When rhombohedral CrSc3O6 (R-3) is calculated with r2SCAN+D3 (remark: with HSE06's ε∞), the highest phonon at Γ with LO-TO splitting is 764 cm⁻¹.